Computed values

Crystal & Symmetry & Theory & Remark & E_form [eV atom⁻¹] \\
\hline
GaMo2W & P4_2/mmc & AM05 & doubtful: it includes the strain energy of another functional's geometry & -0.1 \\
BiNb2N6 & C2/m & MACE-MPA-0 (machine-learned potential) & doubtful: it relaxed to a cell whose proportions differ from the given one's by over 8% & 0.4 \\
SnCa6O8 & Fm-3m & r2SCAN meta-GGA & - & -3.0 \\
Hf2Te5Se & Pm & HSE06+D3(BJ) & - & -0.9 \\
SnCa2GeTe4 & Cmmm & r²SCAN+rVV10 & - & -1.0 \\
BeZnCd2S4 & P-42m & PBEsol+D3(BJ) & - & -0.8 \\
Ir6Ru2Cr & C2/m & HSE06 hybrid DFT & - & 0.1 \\
SrCeSiO5 & C2/c & r2SCAN meta-GGA & - & -3.3 \\